Simulation summary

Task: estimate the DD-RSH-CAM result for a K-on-Mo substitution in 2H-MoS$_2$ in No. 194.
Answer: (0/-) thermodynamic transition level above the valence band edge 0.40 eV, (0/-) thermodynamic transition level below the conduction band edge 1.08 eV, (-/2-) thermodynamic transition level above the valence band edge 0.69 eV and (-/2-) thermodynamic transition level below the conduction band edge 0.79 eV

Task: estimate the r2SCAN+rVV10 result for Ba(OH)Cl·2H$_2$O in No. 129.
Answer: elastic stiffness C11 72.4 GPa, elastic stiffness C12 19.3 GPa, elastic stiffness C13 16.8 GPa, elastic stiffness C33 42.3 GPa, elastic stiffness C44 9.9 GPa and elastic stiffness C66 20.6 GPa

Task: estimate the DFT-r2SCAN result for Zr2FePdBi2 in I-42d (at 300 K).
Answer: a-axis lattice thermal conductivity of a single 100 nm grain 3.8 W m⁻¹ K⁻¹, b-axis lattice thermal conductivity of a single 100 nm grain 3.8 W m⁻¹ K⁻¹ and grain-interior phonon thermal conductivity parallel to c at 100 nm grain size 3.7 W m⁻¹ K⁻¹

Task: estimate the DFT-PBEsol result for a Se-on-N substitution (next to 4 Nb and 2 Zr) in ZrNbCN in No. 25 (substituted fraction x = 1/8).
Answer: DOS near E$_F$ (about ±0.4 eV) 0.287 states/eV per atom

Task: estimate the r2SCAN + SOC result for p-type transport in tetragonal PbO.
Answer: largest ratio of power factor to scattering time at 300 K 9.9 ×10¹⁰ W/(m K² s), largest ratio of power factor to scattering time at 600 K 23 ×10¹⁰ W/(m K² s) and largest ratio of power factor to scattering time at 900 K 37 ×10¹⁰ W/(m K² s)

Task: estimate the DFT-r2SCAN result for Zr$_3$NiRhPdAl$_3$ in No. 174.
Answer: DOS at the Fermi level 0.38 per eV per atom

Task: estimate the r2SCAN+rVV10 result for cubic Si(100) deposited on orthorhombic Sb$_2$S$_3$(100).
Answer: interface separation energy 1.82 J/m^2, shortest interatomic distance across the interface 2.23 Å and interface dipole Δ 0.53 eV

Task: estimate the SevenNet-0 (machine-learned potential) result for a neutral missing N atom in Zr$_2$TiMo$_3$N$_6$ in No. 149 (pure-element reservoirs, 36-atom supercell).
Answer: E$_f$ 2.18 eV

Q: What does r2SCAN+rVV10 give for Na$_2$PrErSe$_4$ in No. 10?
A: The E$_f$ is -1.96 eV atom⁻¹.

Task: estimate the r2SCAN+rVV10 result for HfTi2S6 in P-31m.
Answer: energy above the convex hull 14 meV atom⁻¹, cohesive energy 5.48 eV atom⁻¹, density 4.23 g/cm^3 and formation energy with SOC -1.598 eV atom⁻¹

Task: estimate the r2SCAN+D3(BJ) result for a neutral missing Al atom in YInAlN$_3$ in No. 4 (periodic cell with 36 atoms).
Answer: total spin magnetic moment of the cell 3 μB and largest local magnetic moment (spin contribution) 0.682 μB

Task: estimate the r2SCAN+U result for NiMnF$_6$ in No. 148 (absolute temperature 300 K).
Answer: median MFP of heat-carrying phonons 30 nm, median group speed of heat-conducting phonon modes 3.3 km s⁻¹ and median τ of heat-carrying phonons 8.9 ps

Q: What does DFT-r2SCAN give for Sc3Zr2Bi3 in P63/mcm?
A: The calculated band-gap energy (incl. SOC) is 0.00 eV.

Task: estimate the DFT-r2SCAN result for Ca$_2$Pd$_2$As in No. 71.
Answer: bulk modulus B 78 GPa

Task: estimate the r2SCAN+SOC result for Ca$_4$Pt$_3$Ag in No. 166.
Answer: DOS near E$_F$ (about ±0.2 eV) 0.265 states/eV per atom

Task: estimate the r2SCAN and HSE06 result for Y3GeO7 in C2221.
Answer: static dielectric constant κ 17.9

Task: estimate the r2SCAN+U result for Ba3CrU2O9 in Cm.
Answer: net spin moment 0.00 Bohr magnetons per atom

Task: estimate the SOGGA result for ordered Cd$_{0.25}$Hg$_{0.25}$Zn$_{0.5}$Te in No. 160.
Answer: softest optical mode frequency at q = 0 (negative if unstable) 21.52 cm-1

Task: estimate the DFT-HSE06 result for NiMnV$_2$O$_7$ in No. 5.
Answer: magnitude of the largest Mn magnetic moment within atomic spheres 4.12 μB and magnitude of the largest Ni magnetic moment within atomic spheres 1.72 μB

Q: What does DFT-r2SCAN give for YbSi2 in P6/mmm?
A: The Re(ε) at 633 nm is -18 and the imaginary dielectric function ε$_2$(633 nm) is 30.

Q: What does r2SCAN with HSE06 band edges give for a Sb-on-Ge substitution in CaGe(BO$_3$)$_2$ in No. 148?
A: The ZPL (h⁺ capture at q = -1) is 4.18 eV, the Franck–Condon relaxation energy on hole trapping by the -1 charge state is 1.49 eV, the average vibrational quantum for hole capture by a center of charge -1 is 75 meV, the S (Huang–Rhys, lower bound) for h⁺ capture at q = -1 is 19.9 and the vertical emission energy for radiative hole capture by the -1 state is 2.69 eV.

Q: What does DFT-HSE06 give for MnBAs$_2$O$_8$ in No. 5 (remark: the magnetic order is undecided)?
A: The highest magnetic moment on any atom is 3.20 μB, the saturation magnetisation μ_0M_s is 0.00 T and the min(E$_{non}$-FM) − E$_{FM}$ is -1 meV per magnetic atom.

Task: estimate the DFT-r2SCAN result for Sr3Ga4Si2 in C2/m.
Answer: elastic stiffness C11 97.1 GPa, elastic stiffness C12 23.8 GPa, elastic stiffness C13 27.9 GPa, elastic stiffness C22 143 GPa, elastic stiffness C23 28.3 GPa and elastic stiffness C33 113 GPa

Task: estimate the DFT-PBEsol result for WC-type ZrSe.
Answer: E$_f$ -1.48 eV atom⁻¹